Simulation summary

rhombohedral In2B2Al3As7 (R3m, no. 160)
functional: PBEsol
volume of the conventional unit cell (hexagonal axes): 911.5 Å³
number of formula units Z: 3

hexagonal GdNiAs (P-6m2, no. 187)
functional: r²SCAN
volume of the conventional unit cell (Z = 1): 55.92 Å³

ScMn6In6 (Immm)
functional: r²SCAN
volume of the conventional unit cell (Z = 2): 505.4 Å³

HfSSe (P63mc)
functional: rev-vdW-DF2
volume of the conventional unit cell: 142.4 Å³
number of atoms in the cell: 6

hexagonal ReOs7 (P-6m2, no. 187)
functional: SG4
volume of the conventional unit cell: 111.6 Å³
number of atoms in the cell: 8

monoclinic Ti3Co2PdSi3 (Cm, no. 8)
functional: r²SCAN
volume of the conventional unit cell: 264.3 Å³
number of atoms in the cell: 18

orthorhombic SiS2
functional: r2SCAN+D3(BJ)
volume of the conventional unit cell: 289.9 Å³
number of atoms in the cell: 12
volume per atom: 24.16 Å³

PtAu (P4/mmm)
functional: SevenNet-l3i5 (machine-learned potential)
volume of the conventional unit cell (Z = 1): 33.48 Å³